crystal	symmetry	functional	result
Al31Ge16SbTe16	P2	HSEsol	volume of the unit cell 1692 Å³; number of atoms in the cell 64
GaScBa2O5	P63/mmc	r2SCAN meta-GGA	volume of the unit cell (36 atoms) 590.8 Å³; volume per atom 16.41 Å³